Calculated properties

At the r2SCAN+rVV10 level, Zn2GeTe4 (I-42m) shows an isochoric heat capacity (50 K) of 77.0 J/(mol K), an isochoric heat capacity (100 K) of 130.2 J/(mol K), an isochoric heat capacity (200 K) of 160.3 J/(mol K), an isochoric heat capacity (298 K) of 168.0 J/(mol K), an isochoric heat capacity (600 K) of 172.9 J/(mol K) and an isochoric heat capacity (1000 K) of 174.3 J/(mol K).
At the r²SCAN level, YCu$_{10}$Zn$_2$ intermetallic (Fmmm) shows an energy above hull of 31 meV/atom, a cohesive energy of 3.64 eV/atom, a states at Fermi level of 0.35 per eV per atom, an unenhanced Sommerfeld coefficient of 10.9 mJ/(mol K²) and a density of 8.26 g/cm³.
At the r²SCAN level, MgIn4 (C2) shows a cohesive energy of 2.29 eV/atom, a states at Fermi level of 0.43 per eV per atom, an unenhanced Sommerfeld coefficient of 5.10 mJ/(mol K²) and a density of 6.19 g/cm³.
According to r²SCAN, CaMgCu$_{10}$ intermetallic (Pmmm) has an energy above hull of 28 meV/atom, a cohesive energy of 3.62 eV/atom, a states at Fermi level of 0.31 per eV per atom, an unenhanced Sommerfeld coefficient of 8.8 mJ/(mol K²) and a density of 6.85 g/cm³.
According to PBEsol+DMFT, LaNi2Ga (R-3m) has an electronic heat capacity coefficient γ of 8.616 mJ/(mol K²).
At the PET-OMAD-S (machine-learned potential) level, VAl (Cmmm) (remark: doubtful: it relaxed to a cell whose proportions differ from the given one's by over 8%) shows a lowest optical phonon at the zone centre (negative if imaginary) of 267.4 cm⁻¹, a mean linear thermal expansion coefficient at 300 K of 11.43 10⁻⁶/K, a mean Grüneisen parameter at 300 K of 1.913, a heat capacity at constant pressure at 300 K of 44.22 J/(mol K) and an entropy at 298.15 K of 44.50 J/(mol K).
At the r²SCAN level, Y$_4$PdSeS$_2$ (P2/m) shows an energy above hull of 46 meV/atom, a cohesive energy of 5.45 eV/atom, a states at Fermi level of 0.47 per eV per atom, an unenhanced Sommerfeld coefficient of 8.88 mJ/(mol K²) and a density of 5.55 g/cm³.
At the r²SCAN level, ZrPd$_2$Pt intermetallic (Cmcm) shows an energy above hull of 0.0 meV/atom, a cohesive energy of 5.84 eV/atom, a states at Fermi level of 0.28 per eV per atom, an unenhanced Sommerfeld coefficient of 2.64 mJ/(mol K²), a density of 12.86 g/cm³ and a formation energy with spin-orbit coupling of -0.932 eV/atom.
According to r²SCAN, TiMnCu$_4$Ga$_2$ intermetallic (P4/mmm) has an energy above hull of 43 meV/atom, a cohesive energy of 3.84 eV/atom, a states at Fermi level of 0.35 per eV per atom, an unenhanced Sommerfeld coefficient of 6.56 mJ/(mol K²) and a density of 7.84 g/cm³.
According to PBEsol+DMFT, ordered ZrTa$_{0.5}$Nb$_{0.5}$Ge (Immm) (-3% biaxial strain in the (001) plane) has an electronic heat capacity coefficient γ of 3.021 mJ/(mol K²).
According to r2SCAN+rVV10, C$_{14}$H$_{12}$CdN$_8$S$_2$ (P$\bar{1}$) has an isochoric heat capacity (50 K) of 107 J/(mol K), an isochoric heat capacity (100 K) of 200 J/(mol K), an isochoric heat capacity (200 K) of 311 J/(mol K), an isochoric heat capacity (298 K) of 400 J/(mol K), an isochoric heat capacity (600 K) of 607 J/(mol K) and an isochoric heat capacity (1000 K) of 744 J/(mol K).
According to r²SCAN, Ca2CuIn3 (Pmm2) has an energy above hull of 56 meV/atom, a cohesive energy of 2.98 eV/atom, a states at Fermi level of 0.33 per eV per atom, an unenhanced Sommerfeld coefficient of 4.68 mJ/(mol K²) and a density of 5.45 g/cm³.
At the PBEsol+DMFT level, Ta$_3$Ir$_4$Co intermetallic (P4/mmm) shows an electronic heat capacity coefficient γ of 39.200 mJ/(mol K²).
At the PBEsol+DMFT level, scandium iron carbide (Sc$_2$FeC$_2$) (C2/m) shows an electronic heat capacity coefficient γ of 22.165 mJ/(mol K²).
According to r²SCAN, yttrium rhodium germanide (Y$_5$Rh$_2$Ge) (I4/mcm) has an energy above hull of 58 meV/atom, a cohesive energy of 5.16 eV/atom, a states at Fermi level of 0.88 per eV per atom, an unenhanced Sommerfeld coefficient of 16.56 mJ/(mol K²) and a density of 6.24 g/cm³.
At the PBEsol+DMFT level, Al2TaNbS8 (Immm) shows an electronic heat capacity coefficient γ of 3.58 mJ/(mol K²).
According to r²SCAN, VRu$_2$Rh$_8$ intermetallic (C2/m) has an energy above hull of 41 meV/atom, a cohesive energy of 5.65 eV/atom, a states at Fermi level of 1.02 per eV per atom, an unenhanced Sommerfeld coefficient of 26.5 mJ/(mol K²) and a density of 11.95 g/cm³.
At the r²SCAN level, magnesium platinum tantalum oxide (MgPtTaO$_6$) (P4$_2$nm) shows a vibrational entropy (50 K) of 9.9 J/(mol K), a vibrational entropy (100 K) of 37.8 J/(mol K), a vibrational entropy (200 K) of 102.6 J/(mol K), a vibrational entropy (298 K) of 162.9 J/(mol K), a vibrational entropy (600 K) of 296.1 J/(mol K) and a vibrational entropy (1000 K) of 405.0 J/(mol K).
According to PBEsol+DMFT, Pd$_4$Sn intermetallic (P2/m) has an electronic heat capacity coefficient γ of 3.925 mJ/(mol K²).
At the r²SCAN level, niobium zinc silicide (Nb$_4$ZnSi) (P4/mcc) shows an energy above hull of 48 meV/atom, a cohesive energy of 5.66 eV/atom, a states at Fermi level of 0.64 per eV per atom, an unenhanced Sommerfeld coefficient of 9.12 mJ/(mol K²) and a density of 7.80 g/cm³.
At the PBEsol+DMFT level, L12 Fe$_3$Ga (Pm$\bar{3}$m) (-2.25% uniaxial strain along [111], other dimensions held) shows an electronic heat capacity coefficient γ of 99.16 mJ/(mol K²).
According to r2SCAN+rVV10, Ag3HgCl6 (P21/c) has an energy above hull of 41 meV/atom, a cohesive energy of 2.49 eV/atom, a states at Fermi level of 0.55 per eV per atom, an unenhanced Sommerfeld coefficient of 13.0 mJ/(mol K²), a density of 5.37 g/cm³ and a formation energy with spin-orbit coupling of -0.670 eV/atom.
At the PBEsol+DMFT level, a (1 0 0) slab of CrCo$_5$ intermetallic (C2/m) (7.3 Å film) shows an electronic heat capacity coefficient γ of 67.50 mJ/(mol K²).
At the r²SCAN level, YAg$_8$In$_3$ intermetallic (P3m1) shows an energy above hull of 81 meV/atom, a cohesive energy of 2.95 eV/atom, a states at Fermi level of 0.22 per eV per atom, an unenhanced Sommerfeld coefficient of 6.4 mJ/(mol K²) and a density of 8.96 g/cm³.